Calculations on Ca<sub>4</sub>Mg<sub>3</sub> in P6/mmm with r²SCAN yield a lightness (L*) of 91, a CIELAB a* of 2, a CIELAB yellow-blue coordinate b* of 6 and a chroma (C*<sub>ab</sub>) of 6.

With r²SCAN, we obtain for Li<sub>3</sub>CrU<sub>3</sub>S<sub>8</sub> in R-3m a calculated band gap including spin-orbit coupling of 0.00 eV.

With optB86b-vdW, we obtain for Rb<sub>2</sub>CaThSe<sub>4</sub> in P2/m a calculated band-gap energy of 2.0 eV.

With r2SCAN+rVV10, we obtain for C<sub>22</sub>H<sub>24</sub>O<sub>16</sub>Sm<sub>2</sub> in P-1 a 5d orbital population per Sm atom (occupied states) of 1.1, a mean energy of the filled samarium 5d states measured from the valence band edge of -3.79 eV, a 1s orbital population per H atom (occupied states) of 0.6, a mean energy of the filled hydrogen 1s states measured from the valence band edge of -5.29 eV, a 2p orbital population per C atom (occupied states) of 2.6 and a mean energy of the filled carbon 2p states measured from the valence band edge of -4.42 eV.

With r²SCAN, we obtain for the (001) surface plane of NbO<sub>2</sub> in P2<sub>1</sub>/c (O termination above O and Nb) a work function φ of 4.5 eV.

Calculations on SrPb(CN<sub>2</sub>)Cl<sub>2</sub> in Cm with r²SCAN yield a 6s orbital population per Pb atom (occupied states) of 1.9, a mean energy of the filled lead 6s states measured from the valence band edge of -6.29 eV, a 6p orbital population per Pb atom (occupied states) of 1.0, a mean energy of the filled lead 6p states measured from the valence band edge of -3.49 eV, a 2p orbital population per C atom (occupied states) of 1.9 and a mean energy of the filled carbon 2p states measured from the valence band edge of -4.81 eV.

Calculations on FePtSb<sub>6</sub> in C2/m with r2SCAN+rVV10 yield a second-order elastic constant C<sub>46</sub> of 0.0 GPa.

With r²SCAN, we obtain for Ca<sub>2</sub>LaAgF<sub>8</sub> in I4/mmm an Ag root mean square displacement (1D RMSD) at 298 K of 0.106 angstrom, a Ca root mean square displacement (1D RMSD) at 298 K of 0.088 angstrom, a La root mean square displacement (1D RMSD) at 298 K of 0.080 angstrom and a F root mean square displacement (1D RMSD) at 298 K of 0.107 angstrom.

Calculations on La<sub>3</sub>BeVS<sub>7</sub> in P6<sub>3</sub> with r²SCAN yield a magnetization of 0.087 T.

Calculations on K<sub>5</sub>AgO<sub>2</sub>Se in P4/mmm (-2% uniaxial strain along [001]) with HSE yield a calculated band-gap energy of 2.8 eV.

With r2SCAN with spin–orbit coupling, we obtain for hole transport in Cu<sub>2</sub>SiS<sub>3</sub> in Imm2 (remark: The undoped crystal's own electrons and holes change the coefficient by 10 μV/K or more up to 10¹⁹ per cm³ at 600 K and up to 10²⁰ at 900 K, and the second set's often at heavier doping and lower temperature too. Those values, of which some even have their sign reversed, hang on the gap, and on giving electrons and holes the same relaxation time. r2SCAN usually makes a gap too narrow. HSE06 gives these bands a gap of 1.14 eV) a peak thermoelectric power factor per relaxation time at 300 K of 12 ×10¹⁰ W/(m K² s), a peak thermoelectric power factor per relaxation time at 600 K of 21 ×10¹⁰ W/(m K² s) and a peak thermoelectric power factor per relaxation time at 900 K of 29 ×10¹⁰ W/(m K² s).

With PET-OMAD-S (machine-learned potential), we obtain for Zr<sub>5</sub>TaSi<sub>4</sub> in P4/m a volume per atom of 18 Å³ per atom.

Calculations on Fe<sub>2</sub>Co<sub>13</sub> in P-1 with r2SCAN+rVV10 yield a modulus of elasticity in shear of 85 GPa and a Young's modulus of 225 GPa.

With r2SCAN+rVV10, we obtain for a-SiN<sub>0.205</sub> (density 2.543 g/cm³) (remark: a learned potential made the glass) a harmonic phonon specific heat at 100 K of 0.267 J/g·K, a harmonic phonon specific heat at 150 K of 0.430 J/g·K, a harmonic phonon specific heat at 200 K of 0.556 J/g·K, a harmonic phonon specific heat at 250 K of 0.650 J/g·K, a harmonic phonon specific heat at 300 K of 0.718 J/g·K and a harmonic phonon specific heat at 400 K of 0.805 J/g·K.

Calculations on Sr2NiF7 in P21/c with r2SCAN+U yield a total magnetic moment per atom of 0.1 Bohr magnetons per atom.

With r2SCAN with HSE06 band edges, we obtain for a vacancy on the O sublattice in Bi<sub>4</sub>NbO<sub>8</sub>Br in Pbcn (site 8d at 0.09 0.43 0.81, in the growth that favours it most) (remark: further charges may be stable; By its imaginary polar vibration the perfect crystal would distort at 0 K, and these numbers are for the undistorted form) a defect formation energy ΔH<sub>D</sub>,q (q = +2, E<sub>F</sub> = E<sub>V</sub>) of -3.92 eV, a defect formation energy ΔH<sub>D</sub>,q (q = +1, E<sub>F</sub> = E<sub>V</sub>) of -1.14 eV and a defect formation energy ΔH<sub>D</sub>,q (q = 0, E<sub>F</sub> = E<sub>V</sub>) of 1.65 eV.

Calculations on Zr3O in R32 with r²SCAN yield an rms thermal displacement of Zr atoms parallel to c at 298 K of 0.066 angstrom, a root mean square atomic displacement (Zr, ⊥ c, 298 K) of 0.067 angstrom, an rms thermal displacement of O atoms parallel to c at 298 K of 0.070 angstrom and a root mean square atomic displacement (O, ⊥ c, 298 K) of 0.072 angstrom.

Calculations on HfNi<sub>3</sub>Pt<sub>4</sub> in I4/mmm with r²SCAN yield a Hf local moment of -0.04 μ_B and a Pt local moment of 0.18 μ_B.

Calculations on a substitutional Al impurity at the Be site in BeZn<sub>3</sub>Te<sub>4</sub> in P3m1 (1 in 4) with GGA-PBEsol (remark: doubtful: the moment doesn't fit the electron count, so bands are partly filled on this k-mesh) yield a calculated largest eigenvalue gap in the neighborhood of the Fermi level of 0.846 eV and a calculated occupied-unoccupied gap of 0.000 eV.

With r²SCAN, we obtain for HfZnGe in P4/nmm a position of the reflectivity dip of 650 nm and a R at the reflectance dip of 48 %.

With HSE06 with spin–orbit coupling, we obtain for electrons in Ca4N2S in Cmcm a thermopower S with 1e+18 carriers/cm³ at 900 K of -538 μV/K, a thermopower S with 1e+19 carriers/cm³ at 900 K of -342 μV/K, a thermopower S with 1e+20 carriers/cm³ at 900 K of -168 μV/K and a thermopower S with 1e+21 carriers/cm³ at 900 K of -77 μV/K.

Calculations on RuWO<sub>5</sub> in Amm2 (+1.5% biaxial strain in the (100) plane) with r²SCAN yield a volume per atom of 13 Å³ per atom.

Calculations on electrons as charge carriers in CsCl-type CdO with HSE06 with spin–orbit coupling yield a peak thermoelectric power factor per relaxation time at 300 K of 0.52 ×10¹⁰ W/(m K² s), a peak thermoelectric power factor per relaxation time at 600 K of 1.8 ×10¹⁰ W/(m K² s) and a peak thermoelectric power factor per relaxation time at 900 K of 3.7 ×10¹⁰ W/(m K² s).

With r2SCAN shifted to the HSE06 gap, we obtain for KCuF<sub>5</sub> in Immm a calculated excess of the optical onset over the energy gap of 0.05 eV, a direct-transition absorption onset at α = 10 × 10⁴ cm⁻¹ of 2.66 eV, a direct contribution to the absorption coefficient at 589 nm of 0.00 per μm and an ideal solar conversion efficiency of a 0.5 micron thick PV cell without phonon-assisted absorption of 9.3 %.

Calculations on ordered SrMgAuSi<sub>1.5</sub>Ge<sub>0.5</sub> in C2 with OFR2 yield a ΔH<sub>f</sub> of -0.5 eV atom⁻¹.

Calculations on LuSi in Cmcm with r²SCAN yield a second-order elastic constant C<sub>11</sub> of 180 GPa, a second-order elastic constant C<sub>12</sub> of 43.2 GPa, a second-order elastic constant C<sub>13</sub> of 77.2 GPa, a second-order elastic constant C<sub>22</sub> of 235 GPa, a second-order elastic constant C<sub>23</sub> of 28.1 GPa and a second-order elastic constant C<sub>33</sub> of 205 GPa.

Calculations on WC-type CrC with r²SCAN yield an average Bader charge of Cr of 1.21 e and an average Bader charge of C of -1.21 e.

With Boltzmann equation in the hybrid HSE06, we obtain for ZnS in P4<sub>2</sub>/mnm (temperature: 300) an orientationally averaged κ<sub>ph</sub> at T = 300 K from the BTE with HSE06 force constants of 17.86 W/m·K, a κ<sub>L</sub> along the lowest-κ<sub>L</sub> direction (HSE06, 300 K) of 16.1 W/m·K, an anisotropy factor κ<sub>lat</sub>(max)/κ<sub>lat</sub>(min) at T = 300 K from the BTE with the HSE06 hybrid functional of 1.33, an average fractional linewidth Γ/ω at T = 300 K from the HSE06 phonon BTE of 2.00 % and a proportion of lattice thermal conductivity due to interband phonon tunnelling at 300 K (Boltzmann transport, HSE06) of 1.00 %. Measurements on ZnS (sphalerite, F-43m) find a thermal conductivity of 26.6 W/(m K).

With SevenNet-0 (machine-learned potential), we obtain for Ce<sub>2</sub>AuZnSi<sub>2</sub> in P-6m2 a single-crystal elastic constant C44 of 28.74 GPa, a ν<sub>H</sub> of 0.355, an aggregate compressional wave velocity V<sub>P</sub> of 3.859 km/s, a transverse elastic wave velocity in the polycrystal of 1.832 km/s and a θ<sub>D</sub>^el of 221.3 K.

Calculations on a H interstitial in CuBe<sub>2</sub>GaTe<sub>4</sub> in Pmn2<sub>1</sub> with the study of a defect in HSE06 (with r2SCAN+rVV10's lattice and size correction) yield a donor level below the CBM (HSE06) of 1.02 eV, a defect acceptor charge transition level (CTL) relative to E<sub>V</sub> from the HSE06 hybrid functional of 0.59 eV, an ionisation energy of the defect's deepest level with respect to the nearer band edge (HSE06) of 0.59 eV and a HSE06 formation energy of H_i⁺ at the VBM (H<sub>2</sub> gas reference) of 1.54 eV.

With r2SCAN+rVV10, we obtain for MnTeS<sub>2</sub> in P2/m a hull distance of 56 meV/atom, an atomization energy per atom of 3.57 eV atom⁻¹, a crystallographic density D<sub>x</sub> of 4.39 g/cc and a heat of formation with spin-orbit effects included of -0.546 eV atom⁻¹.

Calculations on LaTaN<sub>2</sub> in Pnma with r²SCAN yield a minimum Ta–N interatomic distance of 2.12 angstrom and a minimum La–N interatomic distance of 2.56 angstrom.